{"formula": "GaNbF6", "sg": "R-3", "case": "electron transport", "xc": "HSE06 + SOC", "remark": "The electrons are so heavy that they may hop rather than move in bands, which the calculation assumes", "Seebeck coefficient (1e+18 cm⁻³ doping, 300 K) [μV K⁻¹]": -777, "Seebeck coefficient (1e+19 cm⁻³ doping, 300 K) [μV K⁻¹]": -579, "Seebeck coefficient (1e+20 cm⁻³ doping, 300 K) [μV K⁻¹]": -381, "Seebeck coefficient (1e+21 cm⁻³ doping, 300 K) [μV K⁻¹]": -188}
{"formula": "Na2SnGe2O6(OH)2", "sg": "P-1", "case": "hole carriers", "xc": "HSE06 + SOC", "remark": "The holes are so heavy that they may hop rather than move in bands, which the calculation assumes", "Seebeck coefficient (1e+18 cm⁻³ doping, 300 K) [μV K⁻¹]": 746, "Seebeck coefficient (1e+19 cm⁻³ doping, 300 K) [μV K⁻¹]": 547, "Seebeck coefficient (1e+20 cm⁻³ doping, 300 K) [μV K⁻¹]": 348, "Seebeck coefficient (1e+21 cm⁻³ doping, 300 K) [μV K⁻¹]": 142}
{"formula": "ThNBr", "sg": "P4/nmm", "case": "holes", "xc": "r2SCAN + SOC", "Seebeck coefficient (1e+18 cm⁻³ doping, 300 K) [μV K⁻¹]": 703, "Seebeck coefficient (1e+19 cm⁻³ doping, 300 K) [μV K⁻¹]": 504, "Seebeck coefficient (1e+20 cm⁻³ doping, 300 K) [μV K⁻¹]": 307, "Seebeck coefficient (1e+21 cm⁻³ doping, 300 K) [μV K⁻¹]": 119}
{"formula": "SrZr(PO4)2", "sg": "P-1", "case": "hole carriers", "xc": "r2SCAN + SOC", "remark": "The holes are so heavy that they may hop rather than move in bands, which the calculation assumes", "Seebeck coefficient (1e+18 cm⁻³ doping, 300 K) [μV K⁻¹]": 685, "Seebeck coefficient (1e+19 cm⁻³ doping, 300 K) [μV K⁻¹]": 487, "Seebeck coefficient (1e+20 cm⁻³ doping, 300 K) [μV K⁻¹]": 292, "Seebeck coefficient (1e+21 cm⁻³ doping, 300 K) [μV K⁻¹]": 125}